Calculated properties

crystal; space group; case; lab value; functional; remark; result
Ru2VGa; #225; CB electrons; -; r2SCAN + spin-orbit coupling; The undoped crystal's own electrons and holes change the coefficient by 10 μV/K or more up to 10²¹ per cm³ at 300 K, up to 10²¹ at 600 K and up to 10²¹ at 900 K, and the second set's often at heavier doping and lower temperature too. Those values, of which some even have their sign reversed, hang on the overlap, and on giving electrons and holes the same relaxation time. HSE06 gives these bands no gap; "S (900 K, doping 1e+18 cm⁻³) 5 uV/K; S (900 K, doping 1e+19 cm⁻³) 5 uV/K; S (900 K, doping 1e+20 cm⁻³) 4 uV/K; S (900 K, doping 1e+21 cm⁻³) -5 uV/K"
Ru3Be gate electrode on a-Al2O3; -; -; -; r²SCAN; "a learned potential made the glass; this method failed a lab check: effective work function on HfO₂"; EWF 4.349 eV
TaNi3; #223; -; -; HSE; -; formation energy from the elements -0.24 eV/atom
Sc4AuGeC; #63; -; -; r²SCAN; -; product of resistivity and electron mean free path along the least favourable axis 68.7 ×10⁻¹⁶ Ω m²
LaNb8O14; #55; -; -; r²SCAN; -; "single-crystal elastic constant C11 257 GPa; single-crystal elastic constant C12 156 GPa; single-crystal elastic constant C13 135 GPa; single-crystal elastic constant C22 347 GPa; single-crystal elastic constant C23 140 GPa; single-crystal elastic constant C33 378 GPa"
Rb4LiZn3F12; #229; -; -; r²SCAN; -; bulk modulus B0 62 GPa
Cu2HgSnSe3S; #8; -; -; r2SCAN + spin-orbit coupling; The undoped crystal's own electrons and holes change the coefficient by 10 μV/K or more up to 10¹⁹ per cm³ at 300 K, up to 10²⁰ at 600 K and up to 10²⁰ at 900 K, and the second set's often at heavier doping and lower temperature too. Those values, of which some even have their sign reversed, hang on the gap, and on giving electrons and holes the same relaxation time. r2SCAN can close a real gap. HSE06 gives these bands a gap of 0.40 eV; "σ/τ (undoped, 300 K) 0.76 ×10¹⁸ per Ω m s; σ/τ (undoped, 600 K) 2.2 ×10¹⁸ per Ω m s; σ/τ (undoped, 900 K) 4.7 ×10¹⁸ per Ω m s"
Pu3Sn; #99; (100) in-plane biaxial strain of +1%; -; r²SCAN; -; total magnetic moment per atom 0.00 μB per atom
Sr2FeMoO6; C2/m; -; Sr2FeMoO6 (tetragonal double perovskite, I4/m): saturation magnetisation 0.339 T (low temperature); r2SCAN+U; -; "saturation magnetisation μ_0M_s 0.38 T; spin polarization at EF -100 %"
Ag3PSe4; #31; (001) in-plane biaxial strain of +3%; -; r²SCAN; doubtful; hole effective mass (harmonic mean over directions) 1.008 mₑ
C6H5IN2O2; #2; -; -; r2SCAN+rVV10; -; "pressure coefficient of the band gap dE_g/dP -96.9 meV/GPa; calculated bandgap volume deformation potential αV 1.24 eV; calculated slope of the minimum direct gap vs. ln(V/V0) 1.06 eV; bulk modulus of elasticity 12.8 GPa"
KBaFeO3; #64; -; -; r2SCAN+U; -; "lattice vibrational free energy at 50 K 47 meV per atom; lattice vibrational free energy at 100 K 43 meV per atom; lattice vibrational free energy at 200 K 27 meV per atom; lattice vibrational free energy at 298 K 2 meV per atom; lattice vibrational free energy at 600 K -116 meV per atom; lattice vibrational free energy at 1000 K -329 meV per atom"
K5Y2Si4O13F; #11; self-trapped hole polaron; -; r²SCAN; -; "stabilisation energy of the self-trapped state 0.89 eV; energy level above the valence band maximum 2.14 eV; distortion energy E_dist 1.25 eV"
Ba2AgAlS4; P21/c; -; -; r2SCAN+rVV10; -; electron effective mass 0.51 mₑ
ErMg2; #194; (0001) surface plane, Er termination above Mg and, on the other side, 3 Mg termination above Er; -; r²SCAN; -; "average surface energy 1.03 J/m2; mean surface stress (fxx + fyy)/2 (tension positive) 0.5 N/m"
K5IO6; #12; -; -; r2SCAN + spin-orbit coupling; -; "valence-band spin-splitting energy 0.00 meV; valence-band spin-splitting coefficient α 0.00 eV Å; energy separation of the spin-split conduction bands 0.00 meV; conduction-band spin-splitting coefficient α 0.00 eV Å"
Y3RuRh2; #65; -; -; r²SCAN; -; "Bader volume averaged over Y sites 14.4 Å^3; Bader volume averaged over Ru sites 25.2 Å^3; Bader volume averaged over Rh sites 25.1 Å^3"
GaAl2; #62; -; -; r²SCAN; -; "reflection dip wavelength λ_dip 740 nm; reflectivity at the dip wavelength 88 %"
TiTaCo2Ir2Zn2; #115; -; -; r²SCAN; -; bulk modulus B0 213 GPa
Ca2PtGe3; #191; -; -; r²SCAN; -; "unscreened Drude plasma energy 3.32 eV; smallest principal Drude plasma energy ħω_p 2.99 eV; lowest bulk plasmon energy 1.33 eV; width of the transparency window above the plasmon 0.31 eV; solar absorptivity of the opaque material 52 %; luminous transmittance of a 10 nm thick film 25 %"
Ba2BiTaO6; #148; CB electrons; -; HSE06 + spin-orbit coupling; -; "(S²σ/τ)_max at room temperature 11 ×10¹⁰ W/(m K² s); (S²σ/τ)_max at T = 600 K 34 ×10¹⁰ W/(m K² s); (S²σ/τ)_max at T = 900 K 55 ×10¹⁰ W/(m K² s)"
Fe2NbGa; #123; -; -; r²SCAN; -; "imaginary dielectric function ε2 (interband only) at 0.5 eV 38; imaginary dielectric function ε2 (interband only) at 0.75 eV 37; imaginary dielectric function ε2 (interband only) at 1 eV 40; imaginary dielectric function ε2 (interband only) at 1.25 eV 30; imaginary dielectric function ε2 (interband only) at 1.5 eV 37; imaginary dielectric function ε2 (interband only) at 2 eV 31"
EuMg2Au; Cmcm; -; -; r²SCAN; -; lowest optical-branch frequency at the BZ center (negative for an imaginary mode) 51.47 1/cm
AgCrTeO6; #9; temperature: 600 K; -; r²SCAN; -; "size of cubic forces relative to harmonic forces in per cent for classical thermal motion 21; 4ph percentage of the scattering rate of heat-carrying modes 13; percent of lattice heat conduction due to interband phonon tunneling 15"